Calculated properties

r2SCAN+rVV10 gives CsTaSiSe5 (space group P-1) a formation energy from the elements of -0.9 eV per atom.